Computed values

[hybrid DFT (HSE06)] Si40N40O20 glass, Ag_{i} (remark: this method failed its lab check in oxides; a learned potential made the glass; often metastable; the carrier often lies away from the defect): site-to-site standard deviation of the ε(+2/+1) transition level relative to the valence band maximum = 0.44 eV
[hybrid DFT (HSE06)] Al28.57Mg14.29O57.14 glass, Cl_{i} (remark: this method failed its lab check; a learned potential made the glass): site-to-site standard deviation of the ε(+1/0) transition level relative to the valence band maximum = 0.45 eV, site-to-site standard deviation of the ε(0/-1) transition level relative to the valence band maximum = 0.42 eV, site-to-site standard deviation of the ε(+1/-1) transition level relative to the valence band maximum = 0.37 eV